DFT results

| crystal | space group | method | remark | result |
|---|---|---|---|---|
| cubic Li3TlSe3 | Pm-3m, No. 221 | revPBE | - | unit-cell volume (Z = 1) 183.7 Å³ |
| zinc-blende cadmium(II) selenide | - | PBEsol+D3(BJ) | - | volume of the unit cell (Z = 4) 217.1 Å³ |
| tetragonal zinc orthosilicate | I-42m, No. 121 | LDA | - | volume of the conventional unit cell (14 atoms) 164.4 Å³ |
| orthorhombic LiSrLa3FeO8 | Amm2, No. 38 | r²SCAN+U | - | volume of the conventional unit cell 367.1 Å³; number of atoms in the cell 28 |
| tetragonal Cu2TlInS4 | I-4, No. 82 | PBE | - | cell volume V 359.3 Å³; number of atoms in the cell 16; volume per atom 22.45 Å³ |
| tetragonal CuNbWO6 | P-421m, No. 113 | r2SCAN | - | cell volume V (Z = 2) 210.2 Å³ |
| rhombohedral ordered Na0.5Li0.5GeCl3 | R3, No. 146 | r2SCAN | - | cell volume (hexagonal axes, 30 atoms) 821.1 Å³ |
| rhombohedral Sn4Ge3PbSi2 | R3m, No. 160 | HSE06 | - | unit cell volume (hexagonal axes) 860.8 Å³; number of atoms in the cell 30 |
| Mg3Ir2ZnSi2 | Cm | r2SCAN | - | conventional cell volume 256.3 Å³; number of formula units Z 2; volume per atom 16.02 Å³ |
| B2 cobalt monoaluminide | Pm-3m, No. 221 | MACE-MPA-0 (machine-learned potential) | - | unit-cell volume 23.16 Å³; number of atoms in the cell 2 |
| orthorhombic TiGe3O8 | C222, No. 21 | optB88-vdW | - | cell volume 271.7 Å³; number of atoms in the cell 24 |
| cubic PtZn3 | Pm-3n, No. 223 | r2SCAN | - | unit-cell volume 460.2 Å³; number of formula units Z 8 |
| La6SbPSe4 | C2/m | PET-OMat-S (machine-learned potential) | - | conventional cell volume (24 atoms) 705.7 Å³ |
| tetragonal LaMn2Si2 | I4/mmm, No. 139 | LAK | doubtful | volume of the conventional unit cell 196.4 Å³; number of formula units Z 2; volume per atom 19.64 Å³ |
| Ba4Ti2Nb4O13 | Fmm2 | r2SCAN | - | unit cell volume (Z = 4) 1287 Å³ |
| orthorhombic CsTlSnCl5Br | Imm2, No. 44 | r²SCANh | - | cell volume V (Z = 2) 552.6 Å³; volume per atom 30.70 Å³ |
| hexagonal LiBeP | P63mc, No. 186 | r²SCAN+rVV10 | - | cell volume V (6 atoms) 71.70 Å³ |
| Zr5N6 | P63/mmc | r2SCAN | - | cell volume (Z = 2) 264.4 Å³ |
| tetragonal CsRbCa2As2 | P4mm, No. 99 | r2SCAN | - | unit cell volume 217.7 Å³; number of formula units Z 1 |
| monoclinic CuNbO4 | P2/c, No. 13 | r2SCAN | - | conventional cell volume 130.2 Å³; number of atoms in the cell 12; volume per atom 10.85 Å³ |
| tetragonal Hf5N4 | I4/m, No. 87 | r2SCAN | - | unit cell volume (Z = 2) 231.3 Å³ |
| rhombohedral ordered Na0.75Li0.25Br0.25Cl0.75 | R3m, No. 160 | SevenNet-l3i5+D3(BJ) (machine-learned potential) | - | unit cell volume (hexagonal axes) 655.5 Å³; number of atoms in the cell 24 |
| orthorhombic Hf2NbVO8 | Cmm2, No. 35 | PBEsol | - | volume of the conventional unit cell 278.5 Å³; number of formula units Z 2 |
| cubic BaZrO3 | Pm-3m | LDA | - | unit cell volume 71.60 Å³; number of formula units Z 1; volume per atom 14.32 Å³ |
| orthorhombic Hf6Fe5Ni | Immm, No. 71 | r2SCAN | - | cell volume 367.7 Å³; number of formula units Z 2 |
| tetragonal Y2AgCd | P4/mmm, No. 123 | MACE-MPA-0 (machine-learned potential) | - | unit cell volume 101.4 Å³; number of atoms in the cell 4 |
| tetragonal lithium gallium disulfide | I-42d, No. 122 | HSE06 | - | volume of the unit cell 319.9 Å³; number of atoms in the cell 16; volume per atom 19.99 Å³ |
| cubic VIrBe4 | F-43m, No. 216 | r2SCAN | - | unit cell volume 230.4 Å³; number of formula units Z 4 |
| tetragonal BaYFeNiO5 | P4mm, No. 99 | PBEsol | doubtful | unit cell volume 107.8 Å³; number of atoms in the cell 9 |
| trigonal Ca2ZnO3 | P-3m1, No. 164 | HSE06 | - | cell volume 74.22 Å³; number of formula units Z 1 |
| rhombohedral AgHTa2O6 | R3, No. 146 | PBE | - | unit cell volume (hexagonal axes) 387.8 Å³; number of atoms in the cell 30 |
| monoclinic BaSrPdPtH8 | Cm, No. 8 | MS1 | - | unit cell volume (Z = 2) 324.9 Å³ |